DFT results

formula; space group; method; remark; result
Sn2Ni4SeS5; Cm; SevenNet-l3i5 (machine-learned potential); doubtful: it relaxed to a cell whose proportions differ from the given one's by over 8%; "conventional cell volume 454.2 Å³; number of atoms in the cell 24"
trigonal trimagnesium diantimonide; -; r2SCAN meta-GGA; -; unit-cell volume (Z = 1) 131.2 Å³
Co2 Ge1 Ni2 Si3; Pm; GFN1-xTB (tight binding); -; "unit cell volume 103.4 Å³; number of formula units Z 1"
Fe1 Li4 O12 Sb1 Te2; P1; r²SCAN+U; -; "unit cell volume 201.4 Å³; number of atoms in the cell 20"
Ag1 Li1 S1; Pnma; DFT (PBEsol); -; "unit-cell volume (12 atoms) 218.7 Å³; volume per atom 18.22 Å³"
LuAg2FeO4; C2/m; DFT (PBE); -; volume of the conventional unit cell (Z = 2) 227.9 Å³
Cs1 K1 S1; F-43m; DFT (PBEsol); -; unit-cell volume (12 atoms) 458.9 Å³
Ag1 In3; P-3m1; r2SCAN meta-GGA; -; "volume of the unit cell (4 atoms) 94.90 Å³; volume per atom 23.72 Å³"
rubidium germyl; Cm; r²SCAN+rVV10; -; "unit cell volume 196.2 Å³; number of atoms in the cell 10; volume per atom 19.62 Å³"
O12 Si3 Ta2 Tl2; P213; r2SCAN meta-GGA; -; "unit-cell volume 1059 Å³; number of atoms in the cell 76"
Al3 C3 Cr1; P63/mmc; r2SCAN meta-GGA; -; conventional cell volume (Z = 2) 150.2 Å³
Sn2Si2CGe3; Pmm2; MACE-MPA-0 (machine-learned potential); -; "volume of the conventional unit cell 172.7 Å³; number of atoms in the cell 8"
MnAs2; Pnnm; HSE06 hybrid DFT; doubtful: the cell isn't fully relaxed; "cell volume 93.93 Å³; number of formula units Z 2"
calcium fluorotitanate; Fm-3m; MS0; -; "unit cell volume 568.2 Å³; number of atoms in the cell 32"
Ac1 H1 O1; R-3m; GAM; -; unit cell volume (hexagonal axes, Z = 6) 327.9 Å³
Hf4C2AsS; P-6m2; DFT (PBEsol); -; "unit cell volume 119.6 Å³; number of atoms in the cell 8"
In6Se7; P21/m; PET-OMAD-S (machine-learned potential); -; "unit cell volume (Z = 2) 657.8 Å³; volume per atom 25.30 Å³"
spinel nickel(II) chromite; Fd-3m; BLYP; -; unit cell volume (56 atoms) 599.2 Å³
NaGaTe2; I-42d; HSEsol; -; "cell volume (16 atoms) 527.4 Å³; volume per atom 32.96 Å³"
MgSnO2; Pm; DFT (PBE); -; "unit cell volume 257.7 Å³; number of atoms in the cell 16; volume per atom 16.11 Å³"
B2 Fe1 W2; Immm; r2SCAN meta-GGA; -; "volume of the conventional unit cell 103.4 Å³; number of atoms in the cell 10; volume per atom 10.34 Å³"
Bi1 Tl1; R-3m; DFT (PBEsol); -; unit-cell volume (hexagonal axes, Z = 3) 178.9 Å³
Pt3 Ru1; Pm-3m; DFT-LDA; -; "volume of the conventional unit cell 57.58 Å³; number of atoms in the cell 4"
ScCrN2; R-3m; r2SCAN meta-GGA; -; "cell volume V (hexagonal axes) 119.6 Å³; number of formula units Z 3"